Simulation summary

Formula & Symmetry & Case & Functional & Remark & Result \\
\hline
amorphous TiO$_{2}$ & - & Pb-on-Ti substitution, mean over sites & HSE06 & this method missed its lab check; a learned potential made the glass & vertical charge transition level above the VBM, charge -1 to -2 3.06 eV; vertical defect level below E$_{c}$, charge state -1 to -2 1.18 eV; vertical charge transition level above the VBM, charge -2 to -1 0.65 eV; vertical defect level below E$_{c}$, charge state -2 to -1 3.59 eV \\
Ba$_{3}$Sc$_{2}$HfO$_{9}$ & #164 & - & r²SCAN & - & incompressibility 138 GPa \\
Sr$_{3}$Mn$_{2}$O$_{6}$ & #139 & - & r2SCAN+U shifted to the HSE06 gap & - & n(0) 2.05; electronic contribution to the dielectric constant 4.19; n(589 nm) 2.12; optical anisotropy Δn in the long-wavelength limit 0.091; optical anisotropy Δn (589 nm) 0.106; photon energy hν at the 1 per micron onset of direct absorption 2.92 eV \\
InSnSe3 & P-1 & - & HSE06 + SOC & - & undoped conductivity σ divided by scattering time τ at 300 K 89 ×10¹⁸ per Ω m s; undoped conductivity σ divided by scattering time τ at 600 K 89 ×10¹⁸ per Ω m s; undoped conductivity σ divided by scattering time τ at 900 K 90 ×10¹⁸ per Ω m s \\
Ba$_{4}$PtSBr$_{2}$ & #10 & - & r2SCAN+rVV10 & - & net magnetic moment μ 0.2 Bohr magnetons per atom \\
La$_{2}$Pt$_{3}$ZnGe$_{4}$ & #115 & - & r²SCAN & - & interband part of Im ε(ω) at a photon energy of 3 eV 12; interband part of Im ε(ω) at a photon energy of 5 eV 7.6 \\
CaCu$_{8}$In$_{3}$ & #160 & - & r²SCAN & - & interband part of Im ε(ω) at a photon energy of 3 eV 11; interband part of Im ε(ω) at a photon energy of 5 eV 5.6 \\
PrCo2B2C & I4/mmm & (001) surface, ending in B over 2 Co and, on the other side, ending in PrC over B & r²SCAN & - & surface energy averaged over both terminations 1.86 J/m2; mean surface stress (f$_{xx}$ + f$_{yy}$)/2 (tension positive) 1.3 N/m \\
Li$_{3}$Fe$_{2}$CrO$_{6}$ & #12 & - & r²SCAN & - & V/N 9 A^3/atom \\
MgMnHfSe$_{4}$ & #74 & - & r²SCAN & - & largest on-site spin moment 4.355 μ_B \\
MnNiSi2 & P21 & (100) surface & r²SCAN & - & surface energy 1.7 J/m2 \\
YVO$_{4}$ & #63 & - & r²SCAN & - & average Y Bader charge 2.32 e; average V Bader charge 2.27 e; average O Bader charge -1.15 e \\